Ru (ruthenium) was studied in r2SCAN meta-GGA, where its lowest optical phonon frequency at Γ (imaginary shown as negative) equals 192.2 cm^-1, its αV/3 (300 K) equals 6.034 10⁻⁶/K, its linear thermal expansion coefficient perpendicular to the c axis at 300 K equals 5.423 10⁻⁶/K, its CTE ∥ c at 300 K equals 7.256 10⁻⁶/K, its mean Gruneisen parameter ⟨γ⟩ (300 K) equals 2.131 and its Cp at 300 K equals 23.88 J/(mol K). As measured, it has a linear thermal expansion coefficient of 6.7 10⁻⁶/K (polycrystal, 273 to 373 K), a linear thermal expansion coefficient of 6.7 10⁻⁶/K (hcp, in the basal plane, 300 K), a linear thermal expansion coefficient of 8.7 10⁻⁶/K (along c, 300 K) and a heat capacity of 24.1 J/(mol K) (293 K).

Within r2SCAN meta-GGA, non-crystalline W0.77Cu0.23 (remark: a learned potential made the glass; some cells are partly ordered) is found to have a vibrational entropy at 300 K of 4.45 k_B per atom and a ZPE of 27.1 meV per atom.

Within r2SCAN meta-GGA, Ce3Cu4Sn4 (Immm) is found to have an E_above_hull of 0.0 meV per atom, an atomisation energy per atom of 4.22 eV/atom, a density of states at the Fermi energy of 0.37 per eV per atom, a bare Sommerfeld coefficient of 9.6 mJ/(mol K²), a ρ of 7.84 g/cm³ and a formation energy with SOC of -0.537 eV/atom.

Within self-consistent phonons (a learned potential corrected by r2SCAN+rVV10, on DFT's structure as the potential relaxed it when warm), CdAs4 (P41212) (temperature: 300) is found to have a S_vib (300 K, SCPH, r2SCAN-corrected MLIP) of 192.5 J/(mol K), a lowest temperature of dynamical stability from SCPH with an r2SCAN-corrected MLIP of 0.0 K and an anharmonicity measure σ^A at 300 K without zero-point motion (SCPH, r2SCAN-corrected potential) of 0.22.